Simulation summary

formula & space group & case & functional & defect formation energy of the 0 charge state for E$_F$ at the valence band edge [eV] & defect formation energy of the -1 charge state for E$_F$ at the valence band edge [eV] & defect formation energy of the -2 charge state for E$_F$ at the valence band edge [eV] & defect formation energy of the -3 charge state for E$_F$ at the valence band edge [eV] & defect formation energy of the -4 charge state for E$_F$ at the valence band edge [eV] \\
\hline
Sn$_2$PtFeTa$_2$ & I$\bar{4}$2d & V$_\text{Sn}$ defect, in the growth environment that most promotes this defect & r2SCAN with HSE06 band edges & 5.23 & 5.56 & 6.32 & 7.18 & 8.13 \\